Calculated properties

Sc3TiRh4AsTe3 (P-42m, tetragonal), gap: G0W0, wavelength: 365, period: 100, width: 30, height: 150; r2SCAN with the gap of G0W0@r2SCAN, with independent particles; film refractive index at 365 nm: 3.23; imaginary part of the film's refractive index at 365 nm: 2.33